First-principles data

PET-OMAD-S (machine-learned potential) predicts that PdRh [P4/mmm, tetragonal] has a transverse speed of sound in a polycrystal of 2.874 km/s and an elastic Debye temperature of 397.6 K.

DFT-PBE gives Ge3Si [P-4m2] (+1.5% biaxial strain in the (001) plane) an energy relative to the unstrained cell of 4.068 meV/atom and a mean in-plane stress, positive in tension of 1.838 GPa.

hybrid DFT (HSE06) predicts that Bi2ILuO4 [P4/mmm, tetragonal] has a calculated least direct gap of 2.92 eV.

GLLB-SC gives an atomically thin sheet of ordered GeTe0.5Se0.5 [Pmc2_1, orthorhombic] (1 layer) a hole mass (harmonic mean over directions) of 0.209 m_e.